Calculated properties

HfPtSi (F$\bar{4}$3m) by PET-MAD-S 1.6 (machine-learned potential) → unit-cell volume (12 atoms) 223.0 Å³
K$_2$SeS$_2$ (Cmc2$_1$) by r²SCAN → unit-cell volume 560.2 Å³, number of formula units Z 4
ordered Hf$_{0.5}$Zr$_{0.25}$Ti$_{0.25}$N (Cm) by PET-OMAD-S (machine-learned potential) → unit-cell volume (16 atoms) 176.0 Å³, volume per atom 11.00 Å³
TaMo3Se7Te (P3m1) by BEEF-vdW → unit-cell volume (12 atoms) 277.5 Å³
Ca$_6$Ag$_5$Au (Cmmm) by r²SCAN → unit-cell volume (Z = 2) 593.0 Å³, volume per atom 24.71 Å³
BaCu$_4$S$_3$ (Cmcm) by r²SCAN → unit-cell volume 574.4 Å³, number of formula units Z 4, volume per atom 17.95 Å³
ZrNi2Cu3 (P6/mmm) by GGA-PBEsol → unit-cell volume (Z = 1) 77.89 Å³
Li$_3$ScF$_2$Cl$_4$ (I4/mmm) by GGA-PBE → unit-cell volume (20 atoms) 510.9 Å³
MgZnSSe (Cm) by PET-MAD-S 1.6 (machine-learned potential) → unit-cell volume 181.9 Å³, number of formula units Z 2
PtV$_2$O$_6$ (P$\bar{1}$) by r²SCAN → unit-cell volume (Z = 1) 105.4 Å³
CsTlIn$_2$Cl$_4$ (P2/m) by GGA-PBEsol → unit-cell volume (Z = 1) 268.3 Å³
3R-NbS$_2$ by optB86b-vdW → unit-cell volume (hexagonal axes) 173.7 Å³, number of formula units Z 3, volume per atom 19.30 Å³